* Ca2MgSi3 in R-3m, no. 166: PBEsol lowest optical phonon at the zone centre (negative if imaginary) -192.0 cm⁻¹
* SbNS2Cl6 in Immm, no. 71, pressurized to 0.5 GPa: PBEsol+D3 lowest optical phonon at the zone centre (negative if imaginary) -25.11 cm⁻¹
* ordered Ba2Mg0.5Zn0.5 in P4/mmm, no. 123: SevenNet-0 (machine-learned potential) lowest optical phonon at the zone centre (negative if imaginary) 16.70 cm⁻¹
* ZrNiCuAl in F-43m, no. 216, +1.5% biaxial strain parallel to (001), zero out-of-plane strain: PBEsol lowest optical phonon at the zone centre (negative if imaginary) 110.0 cm⁻¹
* TiNi3Al4 in I4/mmm, no. 139: PBEsol lowest optical phonon at the zone centre (negative if imaginary) 125.2 cm⁻¹
* MgWRh2 in P4/mmm: HSE06 lowest optical phonon at the zone centre (negative if imaginary) 132.1 cm⁻¹
* ZrPdAl2 in Cmcm, no. 63: PBEsol lowest optical phonon at the zone centre (negative if imaginary) 108.0 cm⁻¹, electron-phonon coupling constant λ 0.307, electrons' mean free path at 300 K 8.193 nm
* EuPd2Pt2Ag in Imm2, no. 44: PBEsol lowest optical phonon at the zone centre (negative if imaginary) 59.42 cm⁻¹
* Li3Cl2At in Imm2, no. 44, +2.4% (001) biaxial strain: r²SCAN lowest optical phonon at the zone centre (negative if imaginary) 64.58 cm⁻¹, mean electronic relative permittivity 2.919, long-wavelength refractive index (mean over directions) 1.709
* CdZn2Te3 in P3m1, no. 156: r²SCAN lowest optical phonon at the zone centre (negative if imaginary) 31.46 cm⁻¹
* Ba2MgTe2Cl2 in I4/mmm, no. 139: BLYP lowest optical phonon at the zone centre (negative if imaginary) -95.45 cm⁻¹, mean electronic relative permittivity 4.483, long-wavelength refractive index (mean over directions) 2.117, birefringence (extraordinary less ordinary index) -0.261
* RaSnO3 in Pm-3m: LDA lowest optical phonon at the zone centre (negative if imaginary) 128.3 cm⁻¹, birefringence (extraordinary less ordinary index) 0.000